FeHf$_6$Sn$_2$ (P-62m, No. 189) | PBEsol+DMFT | electronic specific heat coefficient: 21.627 mJ/(mol K²)